Calculated properties

## Cs2ZrF6 in P-3m1, Al on Zr's site
DD-RSH-CAM results
remark: further charges may be stable
transition level above valence band (+1/0): 2.16 eV
transition level below conduction band (+1/0): 11.14 eV
transition level above valence band (0/-1): 5.08 eV
transition level below conduction band (0/-1): 8.22 eV

## ordered CuGa0.5Al0.5Te2 in I-4, No. 82, point defect V_Al
r2SCAN+rVV10 with HSE06 band edges results
transition level above valence band (0/-1): 0.06 eV
transition level below conduction band (0/-1): 1.52 eV
transition level above valence band (-1/-2): 0.39 eV
transition level below conduction band (-1/-2): 1.20 eV
transition level above valence band (-2/-3): 0.73 eV
transition level below conduction band (-2/-3): 0.86 eV

## AlN in P42/mnm, Si on N's site
r2SCAN with HSE06 band edges results
remark: further charges may be stable
transition level above valence band (+3/0): 2.25 eV
transition level below conduction band (+3/0): 2.95 eV
transition level above valence band (0/-1): 3.13 eV
transition level below conduction band (0/-1): 2.07 eV

## CsYCdSe3 in Cmcm, Cd on Cs's site
HSE results
transition level above valence band (+1/-1): 1.65 eV
transition level below conduction band (+1/-1): 1.49 eV

## SrTiO3 in R-3c, No. 167, point defect Li_Sr
DD-RSH-CAM results
remark: By its imaginary polar vibration the perfect crystal would distort at 0 K, and these numbers are for the undistorted form
transition level above valence band (+1/-1): 1.14 eV
transition level below conduction band (+1/-1): 3.19 eV

## Sr(OH)2 in Pnma, interstitial Sr
HSE results
remark: further charges may be stable
transition level above valence band (+2/+1): 5.07 eV
transition level below conduction band (+2/+1): 0.85 eV
transition level above valence band (+1/0): 5.25 eV
transition level below conduction band (+1/0): 0.67 eV

## TiS2 in R-3m, No. 166, point defect V_Ti
r2SCAN+rVV10 with HSE06 band edges results
remark: further charges may be stable
transition level above valence band (+2/0): 0.06 eV
transition level below conduction band (+2/0): 0.59 eV
transition level above valence band (0/-2): 0.43 eV
transition level below conduction band (0/-2): 0.23 eV
transition level above valence band (-2/-4): 0.56 eV
transition level below conduction band (-2/-4): 0.10 eV

## ordered PbZr0.5Ti0.5O3 in R3m, No. 160, point defect Cu_Ti
r2SCAN with HSE06 band edges results
transition level above valence band (-1/-2): 1.48 eV
transition level below conduction band (-1/-2): 2.40 eV
transition level above valence band (-2/-3): 2.55 eV
transition level below conduction band (-2/-3): 1.33 eV

## olivine-type Mg2SiS4 in Pnma, No. 62, point defect S_Si
HSE results
transition level above valence band (-2/-4): 3.52 eV
transition level below conduction band (-2/-4): 0.51 eV

## YInO3 in P63cm, O vacancy, site 6c at 0.31 0 0.1
DD-RSH-CAM results
remark: further charges may be stable
transition level above valence band (+2/+1): 3.71 eV
transition level below conduction band (+2/+1): 1.06 eV
transition level above valence band (+1/0): 3.78 eV
transition level below conduction band (+1/0): 0.99 eV

## a-Si40N40O20, point defect C_Si, mean over sites
HSE results
remark: this method failed its lab check in oxides; a learned potential made the glass
transition level above valence band (0/-1): 3.50 eV
transition level below conduction band (0/-1): 1.18 eV
transition level above valence band (-1/-2): 2.72 eV
transition level below conduction band (-1/-2): 1.97 eV
transition level above valence band (0/-2): 3.11 eV
transition level below conduction band (0/-2): 1.58 eV

## YPS in Pnma, No. 62, point defect V_P
HSE results
transition level above valence band (+1/0): 0.40 eV
transition level below conduction band (+1/0): 0.50 eV
transition level above valence band (0/-1): 0.41 eV
transition level below conduction band (0/-1): 0.49 eV

## alpha-Al2O3 in R-3c, C on Al's site next to Mg on Al's site
HSE results
remark: C_Al–Mg_Al(-5) has rearranged away from the named sites; the host may rearrange around C_Al–Mg_Al(-5); some electrons of C_Al–Mg_Al(-5) may be the host's own; C_Al–Mg_Al(-5) may not be converged; C_Al–Mg_Al(-6) can rearrange into a lower defect; C_Al–Mg_Al(-6) has rearranged away from the named sites; the host may rearrange around C_Al–Mg_Al(-6); some electrons of C_Al–Mg_Al(-6) may be the host's own; C_Al–Mg_Al(-6) may not be converged
transition level above valence band (-5/-6): 7.89 eV
transition level below conduction band (-5/-6): 0.22 eV

## Na14Mg2Te9 in P-3, No. 147, point defect V_Mg
r2SCAN+rVV10 with HSE06 band edges results
remark: further charges may be stable
transition level above valence band (-1/-2): 1.87 eV
transition level below conduction band (-1/-2): 1.16 eV

## Ba4Sb6O19 in I23, No. 197, point defect C_O, site 24f at 0.02 0.29 0.66
r2SCAN with HSE06 band edges results
transition level above valence band (+4/+2): 0.16 eV
transition level below conduction band (+4/+2): 2.62 eV
transition level above valence band (+2/+1): 1.44 eV
transition level below conduction band (+2/+1): 1.33 eV

## ZrS3 in P21/m, No. 11, point defect F_S, site 2e at 0.74 0.25 0.45
HSE results
remark: further charges may be stable
transition level above valence band (+1/0): 1.86 eV
transition level below conduction band (+1/0): 0.12 eV